Compound; Space group; Functional; Remark; Result
RuAsBr; P-6m2; rev-vdW-DF2; -; "volume of the conventional unit cell 123.1 Å³; number of atoms in the cell 6"
C40 NbSi2; -; PET-MAD-S 1.6 (machine-learned potential); -; cell volume (Z = 3) 130.3 Å³
Na2VF6; #12; PBE; -; "volume of the conventional unit cell 259.4 Å³; number of formula units Z 2; volume per atom 14.41 Å³"
Ir7Sn4B3; #176; r²SCAN; -; unit cell volume (28 atoms) 423.6 Å³
PdSnS; #146; HSE06; -; unit cell volume (hexagonal axes, Z = 12) 694.4 Å³
Sr2NiSn6; #164; r²SCAN; -; "volume of the unit cell 238.0 Å³; number of formula units Z 1"
SrGe2O5; #64; r²SCAN; -; "volume of the conventional unit cell 731.5 Å³; number of atoms in the cell 64; volume per atom 11.43 Å³"
Sc2O2S; #164; PET-OMAD-S (machine-learned potential); -; "cell volume 66.18 Å³; number of atoms in the cell 5"
Be8Ta3Ti; #69; r²SCAN; -; "unit cell volume 545.7 Å³; number of formula units Z 4"
rhombohedral KNbO3; -; PBE; -; "unit cell volume (hexagonal axes) 199.9 Å³; number of formula units Z 3"
rock-salt ZrC; #225; B3LYP; -; "unit cell volume 106.2 Å³; number of atoms in the cell 8; volume per atom 13.27 Å³"
InAlSb2; #156; PBEsol; -; "volume of the unit cell 381.6 Å³; number of formula units Z 3"
Li2HgSiSe4; #121; r²SCAN; -; "cell volume V 384.0 Å³; number of formula units Z 2"
HfZr2S5Se; #156; r²SCAN+D3(BJ); -; "cell volume V 207.6 Å³; number of formula units Z 1"
CuPt-type CuGaS2; -; PBE; -; "unit cell volume (hexagonal axes, 12 atoms) 214.3 Å³; volume per atom 17.86 Å³"
YRuP; #189; r²SCAN+SOC; -; "unit-cell volume (9 atoms) 152.8 Å³; volume per atom 16.98 Å³"
LaZr2Ir2; #139; PBEsol; -; conventional cell volume (Z = 2) 222.3 Å³
B1 YN; -; PET-MAD (a learned potential that was trained on r²SCAN), at its own relaxed structure and not DFT's; -; cell volume V (8 atoms) 118.2 Å³
CrCoIr2; #123; r²SCAN; doubtful; "cell volume V 52.62 Å³; number of atoms in the cell 4"
RbGeCl5; #44; r²SCAN+rVV10; -; "volume of the unit cell 465.6 Å³; number of formula units Z 2"
h-ScN; P63/mmc; PET-OMat-S+D3(BJ) (machine-learned potential); -; "unit cell volume 53.15 Å³; number of formula units Z 2"
Y5RuCu4; #123; r²SCAN; -; unit cell volume (Z = 1) 205.4 Å³
AlSiP; R3m; MACE-MPA-0 (machine-learned potential); -; "unit cell volume (hexagonal axes) 374.1 Å³; number of formula units Z 6"
CaCu2Ge2; #139; WC; -; "cell volume V 170.9 Å³; number of formula units Z 2"
Cs2ZnHfS4; #70; r²SCAN+rVV10; -; "cell volume 2015 Å³; number of atoms in the cell 64"
PrAs; #123; r²SCAN+rVV10; -; "cell volume V (Z = 1) 49.34 Å³; volume per atom 24.67 Å³"
CaZrSi2O7; #5; r²SCAN; -; volume of the conventional unit cell (22 atoms) 273.4 Å³
Pt3Ag5; #123; PBEsol; -; unit cell volume (8 atoms) 127.3 Å³
Ni9MnO10; C2/m; r²SCAN+U; -; "unit cell volume 744.8 Å³; number of atoms in the cell 80"
Rb3TaS4; #62; r²SCAN+rVV10; -; "volume of the conventional unit cell 1007 Å³; number of atoms in the cell 32"
BaAgScTe3; #63; r²SCAN+rVV10; -; "unit cell volume 727.0 Å³; number of atoms in the cell 24"
Mg3SnSTe3; #8; r²SCAN; -; unit-cell volume (Z = 2) 413.7 Å³